First-principles data

- CrSe<sub>8</sub>V<sub>4</sub> (#216): r2SCAN meta-GGA Cr 3d projected DOS at the Fermi level (states/eV per Cr atom) 1.99, V 3d projected DOS at the Fermi level (states/eV per V atom) 1.17, Se 4p projected DOS at the Fermi level (states/eV per Se atom) 0.20
- As<sub>2</sub>AuBa (#63): r2SCAN+rVV10 Ba 5d projected DOS at the Fermi level (states/eV per Ba atom) 0.17, Au 5d projected DOS at the Fermi level (states/eV per Au atom) 0.18, As 4s projected DOS at the Fermi level (states/eV per As atom) 0.036, As 4p projected DOS at the Fermi level (states/eV per As atom) 0.48
- Rh<sub>4</sub>Ru<sub>5</sub> (#139): r2SCAN meta-GGA Ru 4d projected DOS at the Fermi level (states/eV per Ru atom) 0.85, Rh 4d projected DOS at the Fermi level (states/eV per Rh atom) 0.76
- Al<sub>4</sub>LaPd<sub>2</sub>Rh (#166): r2SCAN meta-GGA La 5d projected DOS at the Fermi level (states/eV per La atom) 0.79, La 4f projected DOS at the Fermi level (states/eV per La atom) 0.12, Rh 4d projected DOS at the Fermi level (states/eV per Rh atom) 0.42, Pd 4d projected DOS at the Fermi level (states/eV per Pd atom) 0.21, Al 3p projected DOS at the Fermi level (states/eV per Al atom) 0.28
- AlGa<sub>2</sub>Rh<sub>4</sub>Y (#166): r2SCAN meta-GGA Y 4d projected DOS at the Fermi level (states/eV per Y atom) 0.21, Rh 4d projected DOS at the Fermi level (states/eV per Rh atom) 0.25, Ga 4s projected DOS at the Fermi level (states/eV per Ga atom) 0.020, Ga 4p projected DOS at the Fermi level (states/eV per Ga atom) 0.22, Al 3p projected DOS at the Fermi level (states/eV per Al atom) 0.098
- La3Rh2Zn (P4/mmm): r2SCAN meta-GGA La 5d projected DOS at the Fermi level (states/eV per La atom) 0.64, La 4f projected DOS at the Fermi level (states/eV per La atom) 0.076, Rh 4d projected DOS at the Fermi level (states/eV per Rh atom) 0.28, Zn 3d projected DOS at the Fermi level (states/eV per Zn atom) 0.012
- CrIr3 (P63/mmc): r2SCAN meta-GGA Cr 3d projected DOS at the Fermi level (states/eV per Cr atom) 0.78, Ir 5d projected DOS at the Fermi level (states/eV per Ir atom) 0.55
- BaCaAu4Sn2 (R-3m): r2SCAN meta-GGA Ba 5d projected DOS at the Fermi level (states/eV per Ba atom) 0.61, Ca 3d projected DOS at the Fermi level (states/eV per Ca atom) 0.29, Au 5d projected DOS at the Fermi level (states/eV per Au atom) 0.086, Sn 5s projected DOS at the Fermi level (states/eV per Sn atom) 0.038, Sn 5p projected DOS at the Fermi level (states/eV per Sn atom) 0.69
- BPdTi (#63): r2SCAN meta-GGA Ti 3d projected DOS at the Fermi level (states/eV per Ti atom) 0.73, Pd 4d projected DOS at the Fermi level (states/eV per Pd atom) 0.28, B 2p projected DOS at the Fermi level (states/eV per B atom) 0.13
- Al<sub>2</sub>GaNi<sub>9</sub> (#123): r2SCAN meta-GGA Ni 3d projected DOS at the Fermi level (states/eV per Ni atom) 0.55, Ga 4s projected DOS at the Fermi level (states/eV per Ga atom) 0.10, Ga 4p projected DOS at the Fermi level (states/eV per Ga atom) 0.13, Al 3p projected DOS at the Fermi level (states/eV per Al atom) 0.13
- InNb<sub>6</sub>Sn (#38): r2SCAN meta-GGA Nb 4d projected DOS at the Fermi level (states/eV per Nb atom) 0.81, In 5s projected DOS at the Fermi level (states/eV per In atom) 0.018, In 5p projected DOS at the Fermi level (states/eV per In atom) 0.33, Sn 5s projected DOS at the Fermi level (states/eV per Sn atom) 0.016, Sn 5p projected DOS at the Fermi level (states/eV per Sn atom) 0.19
- bct erbium rhodium boride: r2SCAN meta-GGA Er 5d projected DOS at the Fermi level (states/eV per Er atom) 0.41, Rh 4d projected DOS at the Fermi level (states/eV per Rh atom) 0.70, B 2p projected DOS at the Fermi level (states/eV per B atom) 0.29
- ScHfZrRh (P4mm): r2SCAN meta-GGA Sc 3d projected DOS at the Fermi level (states/eV per Sc atom) 0.80, Hf 5d projected DOS at the Fermi level (states/eV per Hf atom) 0.56, Zr 4d projected DOS at the Fermi level (states/eV per Zr atom) 0.80, Rh 4d projected DOS at the Fermi level (states/eV per Rh atom) 0.48
- CuCr2Te4 (Fd-3m): r2SCAN+rVV10 Cu 3d projected DOS at the Fermi level (states/eV per Cu atom) 0.19, Cr 3d projected DOS at the Fermi level (states/eV per Cr atom) 0.19, Te 5s projected DOS at the Fermi level (states/eV per Te atom) 0.004, Te 5p projected DOS at the Fermi level (states/eV per Te atom) 0.41
- Ba<sub>2</sub>InO<sub>6</sub>Sn (#225): r2SCAN meta-GGA Ba 5d projected DOS at the Fermi level (states/eV per Ba atom) 0.036, In 5s projected DOS at the Fermi level (states/eV per In atom) 0.00, In 5p projected DOS at the Fermi level (states/eV per In atom) 0.011, Sn 5s projected DOS at the Fermi level (states/eV per Sn atom) 0.00, Sn 5p projected DOS at the Fermi level (states/eV per Sn atom) 0.007, O 2p projected DOS at the Fermi level (states/eV per O atom) 0.95
- C16 FeZr<sub>2</sub>: r2SCAN meta-GGA Zr 4d projected DOS at the Fermi level (states/eV per Zr atom) 1.11, Fe 3d projected DOS at the Fermi level (states/eV per Fe atom) 0.94
- Ca<sub>2</sub>NbPt<sub>3</sub>Si<sub>4</sub> (#115): r2SCAN meta-GGA Ca 3d projected DOS at the Fermi level (states/eV per Ca atom) 0.26, Nb 4d projected DOS at the Fermi level (states/eV per Nb atom) 0.96, Pt 5d projected DOS at the Fermi level (states/eV per Pt atom) 0.26, Si 3p projected DOS at the Fermi level (states/eV per Si atom) 0.32
- AsSTb (#62): r2SCAN meta-GGA Tb 5d projected DOS at the Fermi level (states/eV per Tb atom) 0.002, As 4s projected DOS at the Fermi level (states/eV per As atom) 0.002, As 4p projected DOS at the Fermi level (states/eV per As atom) 0.009, S 3p projected DOS at the Fermi level (states/eV per S atom) 0.001
- AlPt<sub>3</sub>Si<sub>4</sub>Sr<sub>2</sub> (#115): r2SCAN meta-GGA Sr 4d projected DOS at the Fermi level (states/eV per Sr atom) 0.32, Pt 5d projected DOS at the Fermi level (states/eV per Pt atom) 0.23, Al 3p projected DOS at the Fermi level (states/eV per Al atom) 0.14, Si 3p projected DOS at the Fermi level (states/eV per Si atom) 0.36
- Sr3Ag4Au4 (Immm): r2SCAN meta-GGA Sr 4d projected DOS at the Fermi level (states/eV per Sr atom) 0.41, Ag 4d projected DOS at the Fermi level (states/eV per Ag atom) 0.036, Au 5d projected DOS at the Fermi level (states/eV per Au atom) 0.046
- UNiC2 (P4/nmm): r2SCAN meta-GGA U 6d projected DOS at the Fermi level (states/eV per U atom) 0.13, U 5f projected DOS at the Fermi level (states/eV per U atom) 0.80, Ni 3d projected DOS at the Fermi level (states/eV per Ni atom) 0.12, C 2p projected DOS at the Fermi level (states/eV per C atom) 0.027
- La<sub>6</sub>NbO<sub>12</sub> (#148): r2SCAN meta-GGA La 5d projected DOS at the Fermi level (states/eV per La atom) 0.038, La 4f projected DOS at the Fermi level (states/eV per La atom) 0.083, Nb 4d projected DOS at the Fermi level (states/eV per Nb atom) 0.010, O 2p projected DOS at the Fermi level (states/eV per O atom) 0.72
- CePd2Si2 (I4/mmm): r2SCAN meta-GGA Ce 5d projected DOS at the Fermi level (states/eV per Ce atom) 0.48, Ce 4f projected DOS at the Fermi level (states/eV per Ce atom) 1.24, Pd 4d projected DOS at the Fermi level (states/eV per Pd atom) 0.28, Si 3p projected DOS at the Fermi level (states/eV per Si atom) 0.30
- Ag<sub>4</sub>Bi<sub>3</sub>InSr<sub>2</sub> (#115): r2SCAN+rVV10 Sr 4d projected DOS at the Fermi level (states/eV per Sr atom) 0.19, Ag 4d projected DOS at the Fermi level (states/eV per Ag atom) 0.054, In 5s projected DOS at the Fermi level (states/eV per In atom) 0.099, In 5p projected DOS at the Fermi level (states/eV per In atom) 0.46, Bi 6s projected DOS at the Fermi level (states/eV per Bi atom) 0.017, Bi 6p projected DOS at the Fermi level (states/eV per Bi atom) 0.35